Simulation summary

DFT (PBEsol) predicts that YMn3Al4O12 [Im-3] (remark: not the ground state) has a cell volume of 367.0 Å³, a number of atoms in the cell of 40 and a volume per atom of 9.174 Å³.
r2SCAN+U predicts that FeAuF6 [I4/m] has a cell volume of 261.8 Å³ and a number of formula units Z of 2.
r2SCAN+rVV10 predicts that Zr3I5Cl [C2/m] has a cell volume of 1101 Å³ and a number of atoms in the cell of 36.
r2SCAN meta-GGA predicts that TiMoC2 [P63/mmc] has a cell volume of 80.72 Å³ and a number of formula units Z of 2.
AM05 predicts that HfZr2GeO8 [I-42m] has a cell volume of 258.9 Å³ and a number of formula units Z of 2.
r2SCAN meta-GGA predicts that NaSb [P21/c] has a cell volume of 478.9 Å³ and a number of atoms in the cell of 16.
DFT (PBEsol) gives NbTaCu2Al4 [C2] a cell volume (48 atoms) of 713.8 Å³ and a volume per atom of 14.87 Å³.
MACE-MPA-0 (machine-learned potential) gives lutetium orthoaluminate [P21/m] a cell volume (10 atoms) of 130.1 Å³ and a volume per atom of 13.01 Å³.
r2SCAN meta-GGA gives TiTa6W5 [Immm] a cell volume (24 atoms) of 405.6 Å³.
rigid-ion Morse (force field) gives GeSiO4 [P21/c] a cell volume of 106.5 Å³ and a number of atoms in the cell of 12.
DFT (PBE) predicts that Tm2YbMg [Fm-3m] has a cell volume (16 atoms) of 456.6 Å³ and a volume per atom of 28.54 Å³.
r2SCAN meta-GGA predicts that CrGe4 [P-3m1] has a cell volume (Z = 16) of 1667 Å³.